Simulation summary

tetragonal Cs₂Si₂S₅ in I4̄2m, No. 121 by r²SCAN+rVV10 → volume of the conventional unit cell (Z = 4) 1096 Å³
hexagonal AlB₅P₆ in P6̄2m, No. 189 by rVV10 → conventional cell volume 215.4 Å³, number of formula units Z 1, volume per atom 17.95 Å³
orthorhombic CoIr₂ in Immm, No. 71 by r²SCAN → unit cell volume 79.02 Å³, number of formula units Z 2, volume per atom 13.17 Å³
half-Heusler DyPtBi by r²SCAN → conventional cell volume 302.9 Å³, number of formula units Z 4
tetragonal Na₄SnS₄ in P4̄2₁c, No. 114 by SevenNet-l3i5+D3(BJ) (machine-learned potential) → cell volume (Z = 2) 411.4 Å³
monoclinic Cs₂NiO₂(O₂) in C2/c, No. 15 by r²SCAN+U → cell volume (28 atoms) 629.7 Å³
tetragonal YNi₂Si₂ in P4/nmm, No. 129 by r²SCAN+rVV10 → unit-cell volume 145.5 Å³, number of formula units Z 2
HfNb4 in Fmmm by HSE → cell volume V (20 atoms) 374.8 Å³
Ca3Cu2Zn2P4 in P-3m1 by WC → conventional cell volume (11 atoms) 201.4 Å³
hexagonal BaIrAl₉ in P6₃/mmc, No. 194 by r²SCAN → cell volume 417.1 Å³, number of formula units Z 2
cubic InN in F4̄3m, No. 216 by PET-OMat-S+D3(BJ) (machine-learned potential) → cell volume V 126.1 Å³, number of atoms in the cell 8
cubic TiIrCu₄ in F4̄3m, No. 216 by r²SCAN+rVV10 → unit cell volume 297.2 Å³, number of formula units Z 4